Simulation summary

crystal  symmetry  method  optical relative permittivity at the r²SCAN level
PbBiO2Cl  Cmcm  r2SCAN, on the structure from HSE06  5.12
PbCdP₂Se₆  P2₁  r2SCAN, on the structure from r2SCANh  7.63
Cs₂BiNb₅O₁₅  P4bm  r2SCAN, on the structure from HSE06  4.88
Mg8H15F  Cm  r2SCAN, on the structure from HSE06  2.43
LaH(CN₂)  P2₁/m  r2SCAN, on the structure from r2SCAN+rVV10  4.77
AgAuPS₃  C2  r2SCAN, on the structure from r2SCAN+D4  7.34